[DFT (r2SCAN)] ordered AlAs0.8Sb0.2 in I-4m2: minimum optical phonon frequency ω_min at the Γ point (imaginary modes negative) = 64.67 cm⁻¹, directionally averaged lattice thermal conductivity κ_L at room temperature = 47.78 W m-1 K-1, lattice thermal conductivity perpendicular to the c axis at room temperature = 56.70 W m-1 K-1, mean κ_lat of the monoisotopic crystal at room temperature = 48.31 W m-1 K-1
[DFT (PBEsol)] AlNaS4Sn in I-4: minimum optical phonon frequency ω_min at the Γ point (imaginary modes negative) = 84.51 cm⁻¹
[DFT (PBEsol)] C40 chromium disilicide in P6222, under uniaxial strain of +1.5% in the [11-20] direction: minimum optical phonon frequency ω_min at the Γ point (imaginary modes negative) = 203.5 cm⁻¹
[MACE-MPA-0 (machine-learned potential)] Ag2InAlS2Se2 in P1: minimum optical phonon frequency ω_min at the Γ point (imaginary modes negative) = 31.92 cm⁻¹